Simulation summary

| formula | space group | method | result |
|---|---|---|---|
| Mg2Hg2SSeTe2 | Cmm2 | r2SCAN meta-GGA | unit-cell volume (16 atoms) 481.1 Å³ |
| ZrBiSe | C2/m | DFT (PBEsol) | unit-cell volume 288.5 Å³; number of atoms in the cell 12 |